Computed values

r2SCAN+rVV10 run on orthorhombic BaY2S4 (space group Cmcm), at 300 K finished: κ_L along a = 4.5 W m-1 K-1, κ_lat (b axis) = 2.8 W m-1 K-1, κ_L along c = 2.8 W m-1 K-1
r2SCAN run on monoclinic RbEu2F8 (space group C2/m), at 300 K (remark: metallic, and in good metals electrons carry most of the heat; the lattice part leaves out scattering by electrons, so may be too high) finished: phonon thermal conductivity = 2.1 W m-1 K-1, phonon thermal conductivity of the isotopically pure crystal = 2.1 W m-1 K-1, lattice thermal conductivity at a crystallite size of 100 nm = 1.8 W m-1 K-1, phononic thermal diffusivity = 0.85 mm²/s, isochoric heat capacity per unit volume = 2.48 MJ/(m³ K), specific-heat-weighted anharmonic phonon linewidth in percent of frequency = 3.8